First-principles data

| Crystal | Space group | Case | Theory | Remark | Result |
|---|---|---|---|---|---|
| Ti$_{4}$InGeN$_{2}$ | P$\bar{6}$m2 | - | r²SCAN | - | phonon-limited basal-plane resistivity at 300 K 27.17 uOhm cm; ρ$_{ph}$(300 K) along c 64.04 uOhm cm; electron-phonon coupling constant λ 0.467; average distance an electron travels between collisions at 300 K 4.991 nm |
| CaCuO$_{2}$ | Cmcm | temp. 600 K | r²SCAN | - | median group speed of heat-carrying modes in the direction of poorest heat conduction 2.3 km s⁻¹; median heat-carrier lifetime in the least thermally conductive direction 1.6 ps |
| CuNbN$_{2}$ | R$\bar{3}$m | - | r²SCAN | - | optical permittivity ε$_{opt}$ 16.5; vibrational part of the static dielectric constant 350; refraction index 4.07; linear birefringence 0.511; below-gap reflectance 0.366; high-frequency polarizability α$_{∞}$ 9.91 Å³ per formula unit |
| Br_i at the GaAs/Ge(001) heterointerface | - | impurity sheet density 1.55×10¹⁴ cm⁻² | r²SCAN | another sort of site lies lower | energy of the interstitial configuration in the interior of germanium, measured from the primary interface site 0.07 eV; interstitial site energy at the interface, referenced to the main interface site 0.00 eV |
| Rb2CaNiBr6 | Fm-3m | - | r2SCAN+U+rVV10 shifted to the HSE06 gap | - | threshold energy for direct absorption of 10 per micrometer 3.92 eV; direct contribution to the absorption coefficient at 589 nm 0.00 per μm; ideal solar conversion efficiency of a 0.5 micron thick PV cell without phonon-assisted absorption 0.6 % |
| MnPd2In | Fm-3m | (110) surface, 4.5 Å film | r²SCAN | doubtful | electronic DOS in a window of about ±0.2 eV centered on the Fermi energy 0.513 states/eV per atom |
| Ga$_{2}$TeSH$_{2}$ | P1 | - | r2SCAN+D3(BJ) | - | average bond length from Te to its 3 closest atoms 2.633 Å |
| C12H6CdF2N2O4 | C2/c | - | r2SCAN+rVV10 | - | Cd 4d orbital occupancy per atom 10; band center ε_4d − E$_{VBM}$ of occupied Cd states -5.87 eV; C 2p orbital occupancy per atom 2.5; band center ε_2p − E$_{VBM}$ of occupied C states -5.09 eV; O 2p orbital occupancy per atom 4.8; band center ε_2p − E$_{VBM}$ of occupied O states -2.58 eV |